At the r2SCAN meta-GGA level, Au6CoZn12 (space group R-3m) shows a magnetization M of 0.0 μ_B/atom. According to r2SCAN meta-GGA, As4CuLa2Pt3 (space group P-4m2) has a n(Cu 3d) per atom summed over filled states of 9.7, a band center ε_3d − E_F of occupied Cu states of -3.24 eV, a n(As 4s) per atom summed over filled states of 1.6, a band center ε_4s − E_F of occupied As states of -11.81 eV, a n(As 4p) per atom summed over filled states of 3.6 and a band center ε_4p − E_F of occupied As states of -4.40 eV. According to HSE06 hybrid DFT, O5SnZr2 (space group Cmmm) has a computed direct band gap of 2.39 eV, a density of 5.65 g/cc and a decomposition energy (negative if stable) of 265 meV atom⁻¹. At the r2SCAN meta-GGA level, Lu4O12Zr3 (space group P1) shows an rms vibrational amplitude of lutetium along a single axis at T = 298 K of 0.065 Å, an rms vibrational amplitude of zirconium along a single axis at T = 298 K of 0.062 Å and an rms vibrational amplitude of oxygen along a single axis at T = 298 K of 0.077 Å. According to HSE12s, GeNi2PY (space group I4mm) (using the YRu2GeP cell parameters) has an electronic density of states near the Fermi level (within about 0.2 eV) of 0.326 states/eV per atom. At the r2SCAN+rVV10 level, glassy Al0.85Y0.15O1.5 (remark: a learned potential made the glass) shows a minimum thermal conductivity κ_min at 300 K from the Cahill model of 1.3 W/mK, a glass-limit thermal conductivity from Cahill's formula for T ≫ Θ_D of 1.7 W/mK, a longitudinal sound velocity v_l of 7.39 km/s and a transverse sound velocity v_t of 3.98 km/s. According to DFT-LDA, substitutional Zn on the Li site in BaLiSb (space group P6_3/mmc) (on 1 of 8 sublattice sites) (remark: doubtful) has a net spin magnetic moment per cell of 0.000 Bohr magnetons and a largest on-site spin moment of 0.000 Bohr magnetons. At the r2SCAN meta-GGA level, As on Si's site next to a vacancy of Si in zinc-blende SiGe (space group F-43m) (an ordered alloy) (remark: As_Si–v_Si(+1) can rearrange into a lower defect; at or just beyond a band edge in HSE06) shows a (2+/+) double donor level above the valence band of -0.19 eV. At the r2SCAN with spin–orbit coupling level, mobile holes (h⁺) in CuKS (space group Pnma) shows an absolute Seebeck coefficient S(T = 900 K) at doping level N = 1e+18 cm⁻³ of 749 uV/K, an absolute Seebeck coefficient S(T = 900 K) at doping level N = 1e+19 cm⁻³ of 550 uV/K, an absolute Seebeck coefficient S(T = 900 K) at doping level N = 1e+20 cm⁻³ of 351 uV/K and an absolute Seebeck coefficient S(T = 900 K) at doping level N = 1e+21 cm⁻³ of 146 uV/K. At the DFT (PBEsol) level, neutral antisite Al on the As sublattice in AlAs (32-atom supercell) (remark: doubtful: the cell isn't fully relaxed) shows a net spin magnetic moment per cell of 0.889 Bohr magnetons and a largest on-site spin moment of 0.073 Bohr magnetons. According to r2SCAN meta-GGA, Sr2NiTeO6 (space group I4/m) (remark: not the ground state) has a unit cell dimension a of 5.552 Å, a unit-cell edge length c of 8.027 Å, a density of 6.141 g/cc and an average nearest-neighbour interatomic distance of 2.071 Å. As measured, Sr2NiTeO6 (monoclinic distorted perovskite, C2/m) has a density of 6.15 g/cm³ (X-ray density, X-ray diffraction). According to r2SCAN shifted to the HSE06 gap, As2CsO8Ta (space group C2/m) has a photon energy at which the direct absorption coefficient reaches 1 μm⁻¹ of 5.10 eV, a computed E_onset − E_g of 0.19 eV, a photon energy at which the direct absorption coefficient reaches 10 μm⁻¹ of 5.83 eV, a coefficient of direct absorption for 589 nm light of 0.00 per μm and an ideal PCE at 0.5 μm absorber thickness (direct transitions only) of 0.0 %. At the r2SCAN meta-GGA level, AuBa2Pd2 (space group Immm) shows a compression modulus of 54 GPa. According to r2SCAN+rVV10 shifted to the HSE06 gap, C16H20MnN6O8 (space group P-1) has a real part of the refractive index at 589 nm with the electric field 32° off the a axis of 1.53, a RI at 589 nm (vibration direction 52° from b) of 1.93 and a refractive index at 589 nm at 44° to the c axis of 1.99. According to r2SCAN meta-GGA, Y4PtGe8 (space group Pmm2) has an average volume per atom of 21 A^3/atom. At the r2SCAN meta-GGA level, Ta4WGeB2 (space group I4/mcm) shows a modulus of rigidity of 179 GPa, a tensile modulus of 438 GPa, a negative ratio of transverse to axial strain of 0.23, a density of 15 g/cc, an inverse volume compressibility of 266 GPa and a universal anisotropy index A^U of 0.10.